First-principles data

Calculations on orthorhombic Li-In compound Li₂In (#63) with PBEsol yield a logarithmic mean energy of the phonons that couple of 13.4 meV, a London penetration depth without defects of 43 nm, a coherence length without defects of 5017 nm and a product of λ and the phonons' mean square energy of 193 meV².
Calculations on orthorhombic sodium barium oxide (NaBa₂O) (#67) with PBEsol yield a logarithmic mean energy of the phonons that couple of 8.4 meV and a product of λ and the phonons' mean square energy of 32 meV².
Calculations on tetragonal Th-Tl compound Th₂Tl (#140) with PBEsol yield a logarithmic mean energy of the phonons that couple of 7.3 meV, a London penetration depth without defects of 66 nm, a coherence length without defects of 822 nm and a product of λ and the phonons' mean square energy of 34 meV².
Calculations on Rh4Cd3Sn (Im-3m) with PBEsol yield a logarithmic mean energy of the phonons that couple of 12.9 meV and a product of λ and the phonons' mean square energy of 25 meV².